Simulation summary

According to r2SCAN+rVV10, Cu(001) on ZrO2(110) (polar orthorhombic hafnia structure) (remark: this method failed a lab check: a work of adhesion's change between two substrates) has a work of separation of 1.51 J/m², a work of adhesion (at most twice the metal's surface energy) of 1.51 J/m² and a contact angle of 105 degrees. When Cu on ZrO2 is measured, the work of adhesion is 0.65 J/m² (liquid metal).
According to r2SCAN+rVV10, Sb2Te2Se (0001) on a La2Zr2O7 (110) substrate has a work of separation of 0.26 J/m², a shortest distance across of 3.08 Å and an interface dipole of 0.06 eV.
At the r2SCAN+rVV10 level, LaInO3 (001) on a KErS2 (10-14) substrate shows a work of separation of 0.961 J/m², a shortest distance across of 2.13 Å and an interface dipole of 0.229 eV.
At the r2SCAN+rVV10 level, BeSiN2 (010) on a La2O2S (0001) substrate shows a work of separation of 2.41 J/m², a shortest distance across of 1.67 Å and an interface dipole of 2.40 eV.
At the r2SCAN+rVV10 level, P-3m1 PtS2(0001) on R-3m TlBiS2(0001) shows a work of separation of 0.21 J/m², a shortest distance across of 3.22 Å and an interface dipole of 0.59 eV.
According to r2SCAN+rVV10, Ba3SnO (100) on a CuAl (001) substrate, coincidence cell 4 has a work of separation of 1.78 J/m², a shortest distance across of 2.55 Å and a contact potential of -1.44 eV.
According to r2SCAN+rVV10, Ba4Sb2O (101) on a BaO2H2 (10-1) substrate has a work of separation of 0.748 J/m², a shortest distance across of 2.50 Å and an interface dipole of 0.253 eV.
According to r2SCAN+rVV10, WSe2 (0001) on an InP (110) substrate has a work of separation of 0.265 J/m², a shortest distance across of 3.37 Å and an interface dipole of -0.120 eV.
At the r2SCAN+rVV10 level, I4/mcm Ta2Si(101) on Pbcn W2C(010) shows a work of separation of 5.16 J/m², a shortest distance across of 2.17 Å and a contact potential of -0.678 eV.
At the r2SCAN+rVV10 level, I41md NbAs(103) on Ia-3 Gd2O3(110) (remark: this method failed a lab check: work of separation) shows a work of separation of 1.23 J/m².
According to r2SCAN+rVV10, AgInO2 (01-12) on a SnO2 (110) substrate has a work of separation of 1.93 J/m², a shortest distance across of 2.06 Å and an interface dipole of -1.69 eV.
According to r2SCAN+rVV10, ZrS3 (001) on a trigonal GeO2 (10-11) substrate, coincidence cell 2 has a work of separation of 0.310 J/m².
At the r2SCAN+rVV10 level, TiRu (110) on a ZnTe (110) substrate (remark: this method failed a lab check: work of separation) shows a work of separation of 1.98 J/m².
At the r2SCAN+rVV10 level, NaCl (100) on a BeO (10-10) substrate shows a work of separation of 0.326 J/m², a shortest distance across of 2.32 Å and an interface dipole of -0.634 eV.
According to r2SCAN+rVV10, MoB2 (10-14) on a ZnSe (110) substrate (remark: this method failed a lab check: work of separation) has a work of separation of 0.993 J/m².
At the r2SCAN+rVV10 level, Ag (100) on a Mg3NF3 (100) substrate (remark: this method failed a lab check: work of separation) shows a work of separation of 1.05 J/m².